DFT results

- LiPt [P-6m2]: PET-MAD-S 1.6 (machine-learned potential) volume of the unit cell 27.42 Å³, number of formula units Z 1
- molybdenum mononitride [Cmce]: r²SCAN volume of the unit cell (Z = 16) 322.6 Å³
- KRbH<sub>2</sub> [P4/mmm]: PBE volume of the unit cell 102.6 Å³, number of formula units Z 1
- boron nitride [P-6m2]: LDA volume of the unit cell (4 atoms) 33.76 Å³
- LaSc<sub>2</sub>SbO<sub>6</sub> [R32]: PBE volume of the unit cell (hexagonal axes, 30 atoms) 400.9 Å³
- TiSiC2 [R3m]: PBEsol volume of the unit cell (hexagonal axes, 12 atoms) 139.1 Å³, volume per atom 11.59 Å³
- Sr<sub>4</sub>TiRuO<sub>8</sub> [Cmmm]: SevenNet-l3i5 (machine-learned potential) volume of the unit cell 393.3 Å³, number of atoms in the cell 28, volume per atom 14.05 Å³
- BaTa5Ni3 [C2/m]: r²SCAN volume of the unit cell (Z = 16) 3119 Å³
- cobalt dititanate [Cmcm]: r²SCAN+U volume of the unit cell 367.4 Å³, number of formula units Z 4, volume per atom 11.48 Å³
- CoPtAl<sub>2</sub> [P4/mmm]: PET-OMat-S (machine-learned potential) volume of the unit cell (4 atoms) 52.92 Å³
- Nb<sub>2</sub>SiC [P6<sub>3</sub>/mmc]: SCAN volume of the unit cell 110.4 Å³, number of atoms in the cell 8, volume per atom 13.80 Å³
- Sr<sub>4</sub>Bi<sub>2</sub>Se [Pbam]: r²SCAN volume of the unit cell 549.1 Å³, number of formula units Z 2, volume per atom 39.22 Å³
- RbPdAuS<sub>2</sub> [C2/m]: r²SCAN+rVV10 volume of the unit cell (20 atoms) 491.2 Å³
- Mg<sub>3</sub>SnGe<sub>5</sub>P<sub>6</sub> [Cm]: PBEsol volume of the unit cell (Z = 2) 568.9 Å³
- Sr2ZrTiO6 [Pmm2]: PBEsol volume of the unit cell 131.5 Å³, number of atoms in the cell 10
- RbMgBO<sub>3</sub> [P2<sub>1</sub>3]: r²SCAN volume of the unit cell 333.6 Å³, number of atoms in the cell 24